Computed values

vdW-DF2 run on rhombohedral BN, 2D form, 4L finished: energy of cleavage = 0.44 J/m2
rev-vdW-DF2 run on 3R-MoSSe (space group R3m), sheet, 3 layers finished: energy of cleavage = 0.53 J/m2
PBE+D3(BJ) run on rhombohedral AsSbSeTe₂ (space group R3m), 2D form, 3L finished: energy of cleavage = 0.47 J/m2
PET-MAD-S 1.6+D3(BJ) (machine-learned potential) run on BiInSb4Te9 (space group Cm), sheet, 2 layers finished: energy of cleavage = 0.36 J/m2